First-principles data

monoclinic OsTl$_{2}$I$_{2}$Br$_{4}$ (C2/m, no. 12) | r2SCAN+rVV10 | per-atom electron population of the occupied Tl(6s) states 2.0 | occupied Tl 6s band centre relative to the VBM -4.46 eV | per-atom electron population of the occupied Tl(6p) states 0.9 | per-atom electron population of the occupied Os(5d) states 6.4 | occupied Os 5d band centre relative to the VBM -3.20 eV | per-atom electron population of the occupied I(5p) states 5.1
monoclinic Al$_{3}$AuY$_{3}$ (C2/m, no. 12) | r2SCAN | per-atom electron population of the occupied Y(4d) states 2.0 | normalized first moment of the occupied Y 4d projected density of states about E$_{F}$ -1.60 eV | per-atom electron population of the occupied Au(5d) states 9.5 | normalized first moment of the occupied Au 5d projected density of states about E$_{F}$ -5.27 eV | per-atom electron population of the occupied Al(3p) states 2.5 | normalized first moment of the occupied Al 3p projected density of states about E$_{F}$ -1.97 eV
AgPdTi2F11 (C2/m) | r2SCAN | per-atom electron population of the occupied Ag(4d) states 9.9 | occupied Ag 4d band centre relative to the VBM -0.77 eV | per-atom electron population of the occupied Pd(4d) states 8.2 | occupied Pd 4d band centre relative to the VBM -2.43 eV | per-atom electron population of the occupied Ti(3d) states 1.7 | occupied Ti 3d band centre relative to the VBM -5.69 eV
CuCrSbO6 (P42nm) | r2SCAN+U | per-atom electron population of the occupied Sb(5p) states 1.0 | occupied Sb 5p band centre relative to the VBM -5.35 eV | per-atom electron population of the occupied O(2p) states 5.0 | occupied O 2p band centre relative to the VBM -3.25 eV